Computed values

When LaScO3 in P3m1 is calculated with MACE-MPA-0 (machine-learned potential), the unit cell volume is 71.29 Å³ and the number of atoms in the cell is 5. We ran r2SCAN on WGeSi in No. 107 and found that its cell volume V is 85.19 Å³ and its number of atoms in the cell is 6.